DFT results

r2SCAN meta-GGA gives chalcopyrite NaPN2 (I-42d) a magnetic moment of 0.00 Bohr magnetons per atom.
r2SCAN meta-GGA gives a Pt2GdSi2(100) slab (P4/nmm, No. 129) (film 6.3 angstroms in thickness) a magnetic moment of 1.49 Bohr magnetons per atom.
HSE06 hybrid DFT predicts that Ca8La8Mn7Fe8ZrO48 (P1) (remark: the magnetic order is undecided) has a magnetic moment of 0.76 Bohr magnetons per atom.
SCAN+rVV10 gives Cr3NbC4 (Pm-3m, No. 221) (-3% (001) biaxial strain, out-of-plane dimension fixed) a magnetic moment of 0.77 Bohr magnetons per atom.
r2SCAN meta-GGA gives PaFeCoH6 (P-6m2) a magnetic moment of 0.14 Bohr magnetons per atom.
r2SCAN meta-GGA predicts that HfCdMgLi2O5 (C2, No. 5) has a magnetic moment of 0.00 Bohr magnetons per atom.
r2SCAN+rVV10 predicts that RhSiSe3Cl (P3m1) has a magnetic moment of 0.00 Bohr magnetons per atom.
r2SCAN meta-GGA predicts that Ag2Mg3Ba3 (Pnma, No. 62) has a magnetic moment of 0.10 Bohr magnetons per atom.
r2SCAN meta-GGA predicts that Ir4Co (I4/m) has a magnetic moment of 0.47 Bohr magnetons per atom.
r2SCAN meta-GGA gives TiRhLi4O6 (C2, No. 5) a magnetic moment of 0.00 Bohr magnetons per atom.
r2SCAN meta-GGA gives TaW3N6 (Pmn21) a magnetic moment of 0.00 Bohr magnetons per atom.
r2SCAN meta-GGA predicts that Au9CuMn2 (P4/mmm, No. 123) has a magnetic moment of 0.00 Bohr magnetons per atom.
r2SCAN+rVV10 gives BiSbTeSe2 (R3m, No. 160) a magnetic moment of 0.00 Bohr magnetons per atom.
optB88-vdW gives IrRuSr8O12 (R-3, No. 148) (remark: doubtful: the smearing may have much effect on the result) a magnetic moment of 0.12 Bohr magnetons per atom.
DFT (PBEsol) predicts that Pd8CuCo (Cmmm, No. 65) (at 3 GPa) has a magnetic moment of 0.39 Bohr magnetons per atom.
r2SCAN meta-GGA predicts that GaLa2Ca (Cmcm, No. 63) has a magnetic moment of 0.00 Bohr magnetons per atom.
DFT-LDA gives HoPo (I4/mmm) a magnetic moment of 0.00 Bohr magnetons per atom.
r2SCAN meta-GGA predicts that Zr9Li17N17 (P3m1, No. 156) has a magnetic moment of 0.00 Bohr magnetons per atom.
r2SCAN-L gives CdCl2-type NiCl2 a magnetic moment of 0.67 Bohr magnetons per atom.
r2SCAN+rVV10 gives Ga7Te10 (R32) a magnetic moment of 0.00 Bohr magnetons per atom.
r2SCAN meta-GGA gives Mg2NiRhP2 (Ibam) a magnetic moment of 0.00 Bohr magnetons per atom.
r2SCAN meta-GGA predicts that SnPt5Si (P4/mmm, No. 123) has a magnetic moment of 0.00 Bohr magnetons per atom.
r2SCAN meta-GGA predicts that K4AtO6 (R-3c, No. 167) has a magnetic moment of 0.09 Bohr magnetons per atom.
r2SCAN meta-GGA predicts that Zn6Fe (Fm-3m, No. 225) has a magnetic moment of 0.00 Bohr magnetons per atom.